Simulation summary

Zr3Sn2Se8 (C2/m), Se vacancy, site 4i at 0.38 0 0.56 by r²SCAN+rVV10 with HSE06 band edges (remark: further charges may be stable) → transition level above valence band (+2/+1) 0.89 eV, transition level below conduction band (+2/+1) 0.01 eV, transition level above valence band (+1/0) 0.90 eV, transition level below conduction band (+1/0) 0.00 eV
C$_{14}$H$_8$Mn$_2$MoN$_{12}$ (P-1, #2) by r²SCAN+rVV10 → elastic constant (C45) 1.4 GPa, elastic constant (C46) -1.6 GPa, elastic constant (C56) -0.8 GPa
UAu$_2$Cs$_2$Te$_4$ (C2/m, #12) by r²SCAN+rVV10 → states at the Fermi level per eV per atom of its element (Au 5d) 0.026, states at the Fermi level per eV per atom of its element (U 6d) 0.082, states at the Fermi level per eV per atom of its element (U 5f) 1.82, states at the Fermi level per eV per atom of its element (Te 5s) 0.003, states at the Fermi level per eV per atom of its element (Te 5p) 0.12
ScGa7N8 (Cm), Ga on N's site, site 2a at 0.69 0 0.0 by hybrid DFT (HSE06) (remark: further charges may be stable) → transition level above valence band (-1/-2) 3.17 eV, transition level below conduction band (-1/-2) 0.21 eV
ZnIr$_4$La$_2$Si$_3$ (P-4m2, #115) by DFT (r2SCAN) → nearest neighbours (Ir–Si) 2.42 Å, nearest neighbours (Ir–Zn) 2.50 Å, nearest neighbours (La–Ir) 3.16 Å
Sr2CoNbO6 (Fm-3m), holes by r²SCAN+U + spin-orbit coupling → highest power factor over relaxation time (300 K) 33 ×10¹⁰ W/(m K² s), highest power factor over relaxation time (600 K) 62 ×10¹⁰ W/(m K² s), highest power factor over relaxation time (900 K) 73 ×10¹⁰ W/(m K² s)
Fe$_4$Ge$_3$As(101) surface (Pm, #6) by DFT (r2SCAN) → surface energy 1.25 J/m²
KNaReCl6 (P-31c) by r²SCAN+rVV10 → field gradient Vzz (Cl) 15.3 ×10²¹ V/m², field gradient's asymmetry (Cl) 0.13, quadrupole coupling size (Cl) 30.1 MHz, highest NQR line (Cl) 15.1 MHz
SnPbI$_4$ (C2/m, #12) by r²SCAN+rVV10 → nearest neighbours (Sn–I) 3.19 Å, nearest neighbours (Pb–I) 3.23 Å
K4Al3Si3O12Cl (P-43n) by DFT (r2SCAN) → electron density of states mass 0.52 m_e, effective density of conduction states at 300 K 9.5e+18 per cm³, distance to the next conduction band 1.57 eV, hole mass 12 m_e, hole density of states mass 9.2 m_e, effective density of valence states at 300 K 7e+20 per cm³
AgPd$_6$Ba$_2$B (R-3m, #166) by DFT (r2SCAN) → bulk modulus 82 GPa
ZrCu$_2$Si (Cmcm, #63) by DFT (r2SCAN) → electrons per atom (filled shells, Cu 3d) 9.7, band centre from the Fermi level (filled shells, Cu 3d) -3.81 eV, electrons per atom (filled shells, Zr 4d) 3.2, band centre from the Fermi level (filled shells, Zr 4d) -2.67 eV, electrons per atom (filled shells, Si 3p) 3.4, band centre from the Fermi level (filled shells, Si 3p) -3.82 eV
Sn2SiSe4 (P21/c) by r²SCAN+rVV10 shifted to the HSE06 gap → refractive index at long wavelengths 2.97, electronic permittivity 8.80, refractive index at 589 nm 3.49, birefringence at long wavelengths 0.218, birefringence at 589 nm 0.356, onset of direct absorption at 1 per μm 2.14 eV
3R-copper indium oxide, temp. 600 K by DFT (r2SCAN) → lattice thermal conductivity 13 W/(m K), isotopically pure lattice thermal conductivity 13 W/(m K), lattice thermal conductivity in 100 nm grains 7.7 W/(m K), lattice thermal diffusivity 4.5 mm²/s, isochoric heat capacity 2.85 MJ/(m³ K), heat capacity weighted anharmonic linewidth percent of frequency 2.7
Zr5In4Al (P4/mmm) by DFT (r2SCAN) → elastic constant (C11) 174 GPa, elastic constant (C12) 61.9 GPa, elastic constant (C13) 72.5 GPa, elastic constant (C33) 156 GPa, elastic constant (C44) 84.5 GPa, elastic constant (C66) 34.4 GPa
TiP3TeO12 (R3c) by hybrid DFT (HSE06) → theoretical band gap 0.00 eV
Al$_2$TaHf (Cmmm, #65) by DFT (r2SCAN) → density of states within about 0.2 eV of the Fermi level 0.498 states/eV per atom, mean Fermi velocity 5.614 10⁵ m/s, Drude plasma energy (mean over directions) 5.662 eV, resistivity times mean free path, ρλ (mean over directions) 10.29 10⁻¹⁶ Ω m²
CaAu2In3 (Pmc21) by DFT (r2SCAN) → theoretical band gap with spin-orbit coupling 0.00 eV
V$_2$YGdO$_8$ (I-4m2, #119), temp. 300 K by DFT (r2SCAN) → lattice thermal conductivity within one 100 nm grain (a) 4.9 W/(m K), lattice thermal conductivity within one 100 nm grain (b) 4.9 W/(m K), lattice thermal conductivity within one 100 nm grain (c) 6.2 W/(m K)
scheelite CaWO$_4$(001)/cubic PbTe(100) heterostructure by r²SCAN+rVV10 with HSE06 band edges → valence offset (film less substrate) -3.95 eV, conduction offset (film less substrate) 1.25 eV
CrLiRb$_2$H$_6$ (P-3m1, #164) by WC → volume 14.9 Å³ per atom
Ir$_6$RuCr (P4/mmm, #123) by DFT (r2SCAN) → states at Fermi level with spin-orbit coupling 0.71 per eV per atom, cohesive energy with spin-orbit coupling 6.12 eV/atom
C8H18N3OP (P-1) by r²SCAN+rVV10 → nearest neighbours (H–N) 1.02 Å, nearest neighbours (C–H) 1.09 Å, nearest neighbours (C–N) 1.46 Å, nearest neighbours (P–O) 1.49 Å
Cu$_2$AgPS$_4$ (I-42m, #121), $\mathrm{Ag_{i}}$ center, at the allowed chemical potentials that minimize its formation energy by r²SCAN with HSE06 band edges (remark: further charges may be stable) → formation energy with Fermi level in mid gap 1.97 eV